{"compound": "rhombohedral Pt3Cu2", "space_group": "#166", "method": "DFT-r2SCAN", "Pt 5d PDOS at EF (states/eV/Pt atom)": 0.94, "Cu 3d PDOS at EF (states/eV/Cu atom)": 0.35}
{"compound": "orthorhombic FeCo5Pt6", "space_group": "#71", "method": "DFT-r2SCAN", "Fe 3d PDOS at EF (states/eV/Fe atom)": 0.48, "Co 3d PDOS at EF (states/eV/Co atom)": 1.04, "Pt 5d PDOS at EF (states/eV/Pt atom)": 0.29}
{"compound": "TlGdAgTe3", "space_group": "Cmcm", "method": "r²SCAN+rVV10", "Te 5p PDOS at EF (states/eV/Te atom)": 0.77}
{"compound": "tetragonal Ti5VFe4", "space_group": "#123", "method": "DFT-r2SCAN", "Ti 3d PDOS at EF (states/eV/Ti atom)": 0.46, "V 3d PDOS at EF (states/eV/V atom)": 0.86, "Fe 3d PDOS at EF (states/eV/Fe atom)": 0.18}